Sc₅CuAu₄ in P4/mmm, tetragonal by DFT-r2SCAN → reflectance (450 nm) 28 %, reflectance (550 nm) 30 %, reflectance (633 nm) 49 %, reflectance (650 nm) 51 %
Zr₄Rh₃Au in Imm2, orthorhombic by DFT-r2SCAN → reflectance (450 nm) 48 %, reflectance (550 nm) 53 %, reflectance (633 nm) 55 %, reflectance (650 nm) 55 %
NbFe4Ni in F-43m by DFT-r2SCAN → reflectance (450 nm) 54 %, reflectance (550 nm) 60 %, reflectance (633 nm) 62 %, reflectance (650 nm) 62 %
Y₂RuF₂ in I4/mmm, tetragonal by DFT-r2SCAN → reflectance (450 nm) 33 %, reflectance (550 nm) 49 %, reflectance (633 nm) 46 %, reflectance (650 nm) 47 %
CaIn2Bi in I-4m2 by r2SCAN+rVV10 → reflectance (450 nm) 68 %, reflectance (550 nm) 72 %, reflectance (633 nm) 76 %, reflectance (650 nm) 76 %
LaCuZn in Pmma by DFT-r2SCAN → reflectance (450 nm) 49 %, reflectance (550 nm) 63 %, reflectance (633 nm) 71 %, reflectance (650 nm) 73 %
Mg₅AuZn₄ in P4/mmm, tetragonal by DFT-r2SCAN → reflectance (450 nm) 79 %, reflectance (550 nm) 85 %, reflectance (633 nm) 90 %, reflectance (650 nm) 90 %
Ba₂Zn₃Al in Cm, monoclinic by DFT-r2SCAN → reflectance (450 nm) 48 %, reflectance (550 nm) 50 %, reflectance (633 nm) 53 %, reflectance (650 nm) 54 %
Hf₆Rh₅Pd in Immm, orthorhombic by DFT-r2SCAN → reflectance (450 nm) 29 %, reflectance (550 nm) 41 %, reflectance (633 nm) 60 %, reflectance (650 nm) 61 %
Hf₃TiPt₂N in Immm, orthorhombic by DFT-r2SCAN → reflectance (450 nm) 48 %, reflectance (550 nm) 50 %, reflectance (633 nm) 52 %, reflectance (650 nm) 53 %
CuNi₃Se₈ in C2/m, monoclinic by DFT-r2SCAN → reflectance (450 nm) 57 %, reflectance (550 nm) 62 %, reflectance (633 nm) 63 %, reflectance (650 nm) 63 %
titanium(II) selenide in P2₁/m, monoclinic by r2SCAN+rVV10 → reflectance (450 nm) 29 %, reflectance (550 nm) 44 %, reflectance (633 nm) 49 %, reflectance (650 nm) 48 %
Pd2Pt3Cu2 in C2/m by DFT-r2SCAN → reflectance (450 nm) 65 %, reflectance (550 nm) 70 %, reflectance (633 nm) 73 %, reflectance (650 nm) 73 %
Mg₃PdIn₃Ge₂ in P6̄2m, hexagonal by DFT-r2SCAN → reflectance (450 nm) 62 %, reflectance (550 nm) 59 %, reflectance (633 nm) 67 %, reflectance (650 nm) 68 %
Hf2TaIr in P4/mmm by DFT-r2SCAN → reflectance (450 nm) 44 %, reflectance (550 nm) 53 %, reflectance (633 nm) 60 %, reflectance (650 nm) 62 %